Cd$_{2}$HgS$_{3}$ (space group Cc) was studied in HSE06 with spin–orbit coupling, where its thermoelectric power of the undoped crystal at 900 K equals -530 μV/K.

Within r2SCAN, CuCdAsO$_{5}$H (space group Pnma) is found to have a hole effective mass along [001] of 3.4 m_0, a hole effective mass along a of 4.1 m_0 and a m$_{h}$* (∥ b) of 8.2 m_0.

Within r2SCAN, the Mössbauer hyperfine parameters of 119Sn in SnK$_{3}$F$_{9}$ (space group C2/c) is found to have a Sn isomer shift relative to CaSnO$_{3}$ or SnO$_{2}$ of -0.26 mm/s, an electric quadrupole splitting at the tin nucleus of -0.27 mm/s, an electric field gradient V$_{zz}$ at Sn of 3.10 ×10²¹ V/m² and an asymmetry parameter of the electric field gradient at Sn of 0.56.

The Sr$_{\mathrm{Ca}}$ defect in GaNi$_{3}$Ca$_{2}$Si$_{4}$ (space group P$\bar{4}$m2) (1-in-8 replacement) was studied in r²SCAN+SOC, where its average DOS within approximately ±0.4 eV of the Fermi level equals 0.384 states/eV per atom.

Within r²SCAN+rVV10, Sb2Br9 (space group P-3m1) is found to have a ratio of absorption cross-section to particle volume for a small sphere suspended in water at wavelengths of 400 to 700 nm of 6.4 μm²/μm³ and a ratio of absorption cross-section to particle volume for a small sphere suspended in water at wavelengths of 700 to 1350 nm of 8.3 μm²/μm³.

Within r2SCAN, ordered Hf$_{0.5}$Zr$_{0.5}$W$_{2}$ (space group F$\bar{4}$3m) is found to have a Hf 5d orbital occupancy per atom of 2.9, a band center ε_5d − E$_{F}$ of occupied Hf states of -1.77 eV, a Zr 4d orbital occupancy per atom of 3.0, a band center ε_4d − E$_{F}$ of occupied Zr states of -1.74 eV, a W 5d orbital occupancy per atom of 5.0 and a band center ε_5d − E$_{F}$ of occupied W states of -2.36 eV.

Within r²SCAN+rVV10, C$_{14}$H$_{8}$F$_{12}$FeP$_{2}$ (space group C2/c) is found to have an average QTAIM charge of Fe of 0.84 e, an average QTAIM charge of C of 0.22 e, an average QTAIM charge of P of 1.67 e, an average QTAIM charge of H of 0.11 e and an average QTAIM charge of F of -0.67 e.

Within r2SCAN, ordered LiAg$_{2}$In$_{0.5}$Ga$_{0.5}$ (space group P4/mmm) is found to have an average QTAIM charge of Li of 0.86 e, an average QTAIM charge of Ag of -0.50 e, an average QTAIM charge of In of 0.14 e and an average QTAIM charge of Ga of 0.12 e.